* La2Zn3Ge [Pmm2]: GGA-PBEsol volume of the conventional unit cell 135.0 Å³, number of formula units Z 1
* Ti₇B₃ [P2₁/m, no. 11]: r²SCAN conventional cell volume (20 atoms) 266.6 Å³
* SrCa₂O₃ [P3̄m1, no. 164]: r²SCAN cell volume 89.22 Å³, number of atoms in the cell 6
* B2 ScMg [Pm3̄m, no. 221]: r²SCAN unit cell volume 46.58 Å³, number of formula units Z 1
* YAuSe₂ [R3̄m, no. 166]: GGA-PBEsol cell volume V (hexagonal axes, 12 atoms) 354.5 Å³
* zabuyelite (Li₂CO₃): HSE06+D3 unit-cell volume 223.9 Å³, number of formula units Z 4
* Ta₅Co [P2/m, no. 10]: r²SCAN unit cell volume (Z = 1) 101.3 Å³
* ZnV2Se4 [Fd-3m]: GGA-PBE unit-cell volume 1201 Å³, number of atoms in the cell 56
* MnCo₅Pd₂ [I4/mmm, no. 139]: r2SCAN+rVV10 unit-cell volume 197.0 Å³, number of formula units Z 2
* Nd₃GdAl₄O₁₂ [Pm, no. 6]: r²SCAN unit-cell volume 211.2 Å³, number of formula units Z 1
* Ta₆W₅Nb [Immm, no. 71]: HSE06 unit cell volume (24 atoms) 406.1 Å³
* MgScPtAu [F4̄3m, no. 216]: HISS unit cell volume 281.3 Å³, number of atoms in the cell 16, volume per atom 17.58 Å³
* MoRu [R3̄m, no. 166]: r²SCAN unit-cell volume (hexagonal axes, 6 atoms) 87.87 Å³, volume per atom 14.64 Å³
* LaCoO3 [P4/mbm]: MACE-MPA-0 (machine-learned potential) unit cell volume (10 atoms) 118.5 Å³
* CsTlTeSe4 [Cm]: LDA conventional cell volume (14 atoms) 422.9 Å³, volume per atom 30.21 Å³
* LaCo₂Ag [P4/mmm, no. 123]: LDA unit cell volume 62.56 Å³, number of formula units Z 1
* Ta₃W₃Ti₂ [Immm, no. 71]: EAM (force field) unit cell volume 272.8 Å³, number of formula units Z 2, volume per atom 17.05 Å³
* ZrB12 [Fm-3m]: r²SCAN unit cell volume (Z = 4) 403.9 Å³
* Sn₃GeSi₁₀ [R3m, no. 160]: GGA-PBEsol unit cell volume (hexagonal axes) 966.3 Å³, number of formula units Z 3
* Ni2STe [P-6m2]: SevenNet-l3i5 (machine-learned potential) unit cell volume 64.18 Å³, number of formula units Z 1
* BiTa₂S₇ [P2₁/m, no. 11]: r2SCAN+rVV10 volume of the conventional unit cell (20 atoms) 444.8 Å³
* MoRu₃Al₂ [P4/mmm, no. 123]: PET-OMAD-S (machine-learned potential) volume of the conventional unit cell 81.42 Å³, number of formula units Z 1
* Sc₂Po₃ [C2/m, no. 12]: r2SCAN+rVV10 cell volume (20 atoms) 637.2 Å³
* PtCu₄ [R3̄m, no. 166]: r²SCAN conventional cell volume (hexagonal axes, Z = 3) 187.9 Å³, volume per atom 12.53 Å³
* 1T-NbTe₂ [P3̄m1, no. 164]: GGA-PBE (remark: doubtful: it relaxed to a cell whose proportions differ from the given one's by over 8%) volume of the unit cell (3 atoms) 85.51 Å³, volume per atom 28.50 Å³
* CeCo₄B [P6/mmm, no. 191]: r²SCAN unit cell volume 148.4 Å³, number of formula units Z 2
* NbCo4Ge3 [I4/mmm]: r²SCAN (remark: doubtful: it relaxed to a cell whose proportions differ from the given one's by over 8%) cell volume V 203.3 Å³, number of atoms in the cell 16
* PtNi₃Ti₂Si₂ [Pm, no. 6]: GGA-PBE unit cell volume 105.5 Å³, number of formula units Z 1
* ordered GaTe₀.₂₅Se₀.₅S₀.₂₅ [P3m1, no. 156]: LDA unit cell volume 192.0 Å³, number of atoms in the cell 8, volume per atom 24.01 Å³
* Ge₂Bi₂Te₅ [Cm, no. 8]: PET-MAD-S 1.6 (machine-learned potential) unit cell volume (Z = 2) 601.7 Å³
* 3R-CuRhO₂: PET-OMAD-S (machine-learned potential) unit cell volume (hexagonal axes) 138.1 Å³, number of formula units Z 3, volume per atom 11.51 Å³
* AgAl2Ge2As5 [C2]: r²SCAN volume of the unit cell 467.2 Å³, number of atoms in the cell 20, volume per atom 23.36 Å³